First-principles data

| Compound | Symmetry | Case | Method | Median heat-carrier MFP [nm] | v_median of heat-carrying phonons [km/s] | Median lifetime of heat-carrying phonons [ps] |
|---|---|---|---|---|---|---|
| Na8SnP4 | No. 227 | T/K = 300 | r²SCAN | 26 | 2.3 | 10 |
| Y5ScN6 | C2/m | at 600 K | r²SCAN | 13 | 4.0 | 2.9 |
| Gd2GeCl2 | No. 164 | T/K = 300 | r2SCAN+rVV10 | 36 | 2.0 | 17 |
| Ca3YRhO6 | No. 167 | T/K = 300 | r²SCAN | 12 | 3.3 | 3.4 |
| Ba2MgSbAs | No. 36 | T/K = 300 | r2SCAN+rVV10 | 27 | 1.7 | 14 |
| Bi2AsS2 | No. 12 | T/K = 600 | r2SCAN+rVV10 | 11 | 1.5 | 7.4 |
| BeZnGe2As4 | No. 121 | T/K = 600 | r²SCAN | 110 | 2.6 | 32 |
| Mg2V3O8 | No. 12 | T/K = 300 | r2SCAN+U | 29 | 4.6 | 5.7 |
| TiS (titanium monosulfide) | No. 187 | T/K = 300 | r²SCAN | 61 | 4.3 | 13 |
| Ni2MnGeO6 | No. 146 | T/K = 600 | r2SCAN+U | 26 | 4.2 | 5.7 |
| stillwellite-type PrGeBO5 | P31 | at 600 K | r²SCAN | 12 | 3.2 | 3.9 |
| LaAgOSe | No. 129 | T/K = 300 | r²SCAN | 3.2 | 2.2 | 1.1 |